Calculated properties

| Crystal | Symmetry | Case | Functional | Remark | Result | measured |
|---|---|---|---|---|---|---|
| SrCo2SbN | Cmcm | - | r²SCAN | - | EFG V_zz (N) -2.20 ×10²¹ V/m²; nitrogen electric field gradient (EFG) asymmetry parameter 0.37; magnitude of e²qQ/h at the N site 1.09 MHz; maximum nitrogen nuclear quadrupole resonance (NQR) frequency 0.916 MHz | - |
| La2OC2N4 | C2/c | holes in the valence band | r2SCAN + SOC | - | thermopower S with 1e+18 carriers/cm³ at 600 K 771 uV/K; thermopower S with 1e+19 carriers/cm³ at 600 K 573 uV/K; thermopower S with 1e+20 carriers/cm³ at 600 K 375 uV/K; thermopower S with 1e+21 carriers/cm³ at 600 K 182 uV/K | - |
| Sc4NiC2Bi | P-6m2 | - | r²SCAN | - | resistivity × MFP, worst axis 204 ×10⁻¹⁶ Ω m² | - |
| Ag2Ga4Al | R-3m | - | r²SCAN | - | R at λ = 450 nm 82 %; R at λ = 550 nm 81 %; R at λ = 633 nm 81 %; R at λ = 650 nm 81 % | - |
| AlZnSbTe | R3m | V_{Te} center, in the growth that favours it most | r2SCAN+rVV10 with HSE06 band edges | further charges may be stable | ΔE_f(q = +2) with the Fermi energy at the VBM 1.51 eV; ΔE_f(q = +1) with the Fermi energy at the VBM 2.15 eV; ΔE_f(q = 0) with the Fermi energy at the VBM 2.42 eV; ΔE_f(q = -1) with the Fermi energy at the VBM 3.84 eV; ΔE_f(q = -2) with the Fermi energy at the VBM 4.88 eV | - |
| ZrCrNa2Se4 | P2/m | - | r²SCAN | - | magnetic moment on the chromium atom 3.41 Bohr magnetons; magnetic moment on the zirconium atom 0.24 Bohr magnetons | - |
| w-BN(10-10) slab | - | outermost layer BN, subsurface BN, from the bulk band edges | r²SCAN | - | surface electron affinity χ 0.80 eV | BN (cubic, F-43m): surface electron affinity -0.3 eV |
| Ca5TiN4F2 | Amm2 | - | r²SCAN | signs depend on the cell's orientation | electronic contribution to the electro-optic coefficient r23 2.24 pm/V; electronic contribution to the electro-optic coefficient r42 2.28 pm/V; electronic contribution to the electro-optic coefficient r33 -1.15 pm/V; electronic contribution to the electro-optic coefficient r51 -1.72 pm/V; electronic contribution to the electro-optic coefficient r13 -1.82 pm/V | - |
| Mo2CaO7 | P2_1 | - | r²SCAN | - | refractive index n_b (E ∥ b) 1.628; refractive index for light polarized at θ = 53° from z and φ = 180° from x 1.640; refractive index for light polarized at θ = 37° from z and φ = 0° from x 1.729 | - |
| Pb0.867Ag0.133Te | Fm-3m | random alloy | r2SCAN+rVV10 | - | cell volume per atom 32.8 A^3/atom | - |
| In11Sr3(011) slab | Immm | outermost layer a half layer of In, subsurface In and Sr | r²SCAN | - | surface relaxation Δz of the outer In atoms (relative to the slab center, outward positive) -0.21 Å | - |
| AlFeCu2O4(10-10) slab | P-3m1 | 12.2 Å film | r²SCAN | - | surface formation energy 0.86 J m-2 | - |